First-principles data

Cu8K3Se6 (C2/m) was studied in r2SCAN, where its Cu 3d partial density of states at the Fermi level per eV per Cu atom equals 0.29 and its Se 4p partial density of states at the Fermi level per eV per Se atom equals 0.50.